First-principles data

Calculations on LaGa2 (0001) on top of SrSn2As2 (0001) with r²SCAN+rVV10 yield an interface separation energy of 1.63 J/m2, a minimum interfacial distance of 3.34 Å and a work function difference (LaGa2 minus SrSn2As2) of -0.384 eV.

Calculations on BiNi on amorphous HfO2 with r²SCAN with HSE06 band edges (remark: a learned potential made the glass; doubtful) yield a ΦBp of 3.576 eV.

With DFT (r2SCAN), we obtain for tetragonal K3PaF8 (I4/mmm) a hole effective mass in the ab plane of 10 m0 and a mh* (∥ c) of 40 m0.

Calculations on monoclinic CsInCl2 (C2/m) with r²SCAN+rVV10 yield a distance between the nearest indium and chlorine atoms of 2.67 Å and a distance between the nearest cesium and chlorine atoms of 3.36 Å.

With Boltzmann equation in r²SCAN+rVV10, we obtain for monoclinic Hg2Cd2GeS6 (Cc) (temperature: 300) a BTE-calculated mean phonon thermal conductivity κph at 300 K using the r²SCAN functional of 0.61 W m⁻¹ K⁻¹, a minimum principal component of κph(300 K) from the BTE at the r²SCAN level of 0.47 W m⁻¹ K⁻¹, a lattice thermal conductivity anisotropy ratio κ_max/κ_min at 300 K (BTE, r2SCAN) of 1.49, a r2SCAN+vdW average phonon linewidth-to-frequency ratio at 300 K of 4.8 % and a relative coherence contribution to the lattice thermal conductivity at 300 K (dispersion-corrected r2SCAN) of 26 %.

With r²SCAN+U, we obtain for cubic Cu3As4O6F6 (I23) a distance to the convex hull of 30 meV atom⁻¹ and a theoretical density of 4.53 g/cc.

Calculations on tetragonal Sr2Pt6BC (P4mm) (1 + 1 superlattice) with DFT (PBEsol) yield an average volume per atom of 16.0 A^3/atom.

With DFT (PBEsol), we obtain for cubic Ba2CoOsO6 (Fm-3m) (remark: not the ground state) a ΔEf of -1.89 eV/atom.

With DFT (r2SCAN), we obtain for ZnZr4N3 (P63/mmc) a Zn 3d PDOS at EF (states/eV/Zn atom) of 0.027, a Zr 4d PDOS at EF (states/eV/Zr atom) of 0.65 and a N 2p PDOS at EF (states/eV/N atom) of 0.084.

Calculations on monoclinic GaVI4 (P2/m) with r²SCAN+U+rVV10 yield a Ga 4s orbital occupancy per atom of 1.6, an occupied Ga 4s band centre relative to EF of -5.05 eV, a Ga 4p orbital occupancy per atom of 1.5, a V 3d orbital occupancy per atom of 3.7, an occupied V 3d band centre relative to EF of -1.87 eV and an I 5p orbital occupancy per atom of 5.2.

Calculations on Ca on Sn's site in CaSn(BO3)2 (R-3) with r²SCAN with HSE06 band edges (remark: further charges may be stable) yield a zero-phonon line for electron capture in charge state -1 of 3.36 eV, a dFC (electron capture, initial charge state -1) of 1.25 eV, an average phonon energy ⟨ħω⟩ for electron trapping at a defect of charge -1 of 91 meV, a Huang–Rhys factor S (lower bound, electron capture, q = -1) of 13.7, a configuration-coordinate crossing-point barrier for electron capture by the -1 charge state of 0.88 eV and a luminescence peak if a centre of charge -1 captures an electron radiatively of 2.10 eV.

Calculations on ZnGa2Sn (Cmcm) with DFT (r2SCAN) yield a C_abs/V of a small sphere in water (400–700 nm) of 3.5 μm²/μm³ and a C_abs/V of a small sphere in water (700–1350 nm) of 1.2 μm²/μm³.